Calculated properties

Crystal & Symmetry & Case & Theory & Remark & Result \\
\hline
Be1 Cu2 Se4 Sn1 & No. 82 & - & r²SCAN & - & conduction-band effective mass 0.13 m0 \\
Ba1 Mg2 Sn2 & No. 129 & - & HSE06 + spin-orbit coupling & - & undoped Seebeck coefficient α at room temperature (scattering rate ∝ DOS) 5 μV K⁻¹; undoped Seebeck coefficient α at 600 K (scattering rate ∝ DOS) 4 μV K⁻¹; undoped Seebeck coefficient α at 900 K (scattering rate ∝ DOS) -2 μV K⁻¹ \\
Bi2 Cl8 Mn1 & No. 12 & - & r²SCAN+U+rVV10 & - & in-plane conduction-band effective mass 0.63 m0; conduction-band density-of-states effective mass 1.5 m0; N$_{c}$ at room temperature 4.4e+19 cm^-3; energy separation to the next conduction band of the same spin 0.47 eV; absolute energy difference between the majority- and minority-spin conduction band edges 0.03 eV; hole effective mass m$_{h}$* 8.9 m0 \\
Ag1 Ga3 Ge2 La3 & No. 189 & - & r²SCAN & - & La 5d orbital occupancy per atom 2.2; normalized first moment of the occupied La 5d projected density of states about E$_{F}$ -2.37 eV; La 4f orbital occupancy per atom 0.2; normalized first moment of the occupied La 4f projected density of states about E$_{F}$ -1.75 eV; Ag 4d orbital occupancy per atom 9.6; normalized first moment of the occupied Ag 4d projected density of states about E$_{F}$ -5.53 eV \\
Ga$_{14.6}$In$_{14.1}$Zn$_{14.1}$O$_{57.2}$ glass & - & - & r²SCAN+rVV10 & a learned potential made the glass & high-frequency dielectric constant 4.06; ε$_{static}$ 14.4 \\
Rb3Mn2Br7 & I4/mmm & - & r²SCAN+U+rVV10 & - & slope of E$_{g}$ versus pressure 93.9 meV/GPa; computed ∂E$_{g}$/∂(ln V) -2.25 eV; computed hydrostatic deformation potential of the lowest direct gap (dE/d ln V) -3.45 eV; slope of ln(magnetic moment) vs. ln(volume) 0.09; bulk modulus (K) 24.0 GPa \\
orthorhombic zinc silicon nitride & - & N-on-Si antisite (N$_\text{Si}$), in the growth that favours it most & r²SCAN with HSE06 band edges & - & formation energy at the VBM for charge state +1 6.80 eV; formation energy at the VBM for charge state 0 8.97 eV; formation energy at the VBM for charge state -1 12.21 eV; formation energy at the VBM for charge state -2 16.11 eV; formation energy at the VBM for charge state -3 20.76 eV \\
Cd1 K2 Pb1 & No. 63 & - & r²SCAN & - & K 3p orbital occupancy per atom 6.0; occupied K 3p band center relative to the valence band maximum -15.43 eV; Cd 4d orbital occupancy per atom 10; occupied Cd 4d band center relative to the valence band maximum -9.02 eV; Pb 6s orbital occupancy per atom 1.8; occupied Pb 6s band center relative to the valence band maximum -8.10 eV \\
NbV2B4 & Immm & (112) surface, ending in B over VB & r²SCAN & - & isotropic part of the surface stress tensor (positive for tension) 3.4 N/m \\
Ba1 Be1 O4 Ti1 & No. 8 & - & r²SCAN & - & conduction-band density-of-states effective mass 2.2 m0; N$_{c}$ at room temperature 8.5e+19 cm^-3; CB1–CB2 separation 0.20 eV; hole effective mass m$_{h}$* 2.2 m0; valence-band density-of-states effective mass 3.2 m0; valence-band effective DOS at room temperature 1.5e+20 cm^-3 \\
Cl6 I1 Nb3 Te1 & No. 156 & - & r²SCAN+rVV10 & - & conduction-band effective mass 3.10 m0 \\
Bi1 Ga5 Mg6 & No. 65 & - & r²SCAN & - & Ga–Ga nearest-neighbor distance 2.81 angstrom; minimum magnesium–gallium bond distance d$_{min}$ 2.90 angstrom; minimum magnesium–bismuth bond distance d$_{min}$ 3.12 angstrom \\